SevenNet-0 (machine-learned potential) gives Ba2SrAl2AsP3 (Cm) a conventional cell volume of 489.8 Å³ and a number of atoms in the cell of 18.

PBEsol gives Cu<sub>3</sub>NiRuCo<sub>2</sub> (Amm2) a conventional cell volume of 313.1 Å³, a number of formula units Z of 4 and a volume per atom of 11.18 Å³.